Calculated properties

Compound	Symmetry	Theory	Remark	Result
LiGdPt2P2	P-3m1	r2SCAN	-	magnetic moment 0.00 μB per formula unit
Sr4SnBi	P4/mmm	r2SCAN	-	magnetic moment 0.7 μB/formula unit
Cr2MoAg12	I4/m	PBEsol	another spin order may be lower	total magnetic moment per formula unit 8.01 Bohr magnetons
Ti4SiC3	P63/mmc	r2SCAN	-	net moment per formula unit 0.00 μB
SrInUBr6	P-31c	r2SCAN+U	-	total magnetic moment per formula unit 3.00 μB
Na2CO3	C2	r2SCAN	-	total magnetic moment 0.00 μB per formula unit
GdBi17Sb6TeSe35	Pm	r2SCAN+rVV10	the magnetic order is undecided	total magnetic moment per formula unit 7.00 Bohr magnetons
SrCaNi2O4	Pmmm	PBE+U	-	total magnetic moment per formula unit 0.00 Bohr magnetons
BiGaSe3	P2_1/m	r2SCAN+rVV10	-	net moment per formula unit 0.00 μB
Sc2OsCu	Fm-3m	r2SCAN	-	total spin moment 0.00 μB/formula unit
full-Heusler FeCo2Ga	-	HISS	-	total magnetic moment per formula unit 6.60 μB
CoGeAs	P21/c	r2SCAN	the magnetic order is undecided	total magnetic moment per formula unit 0.00 μB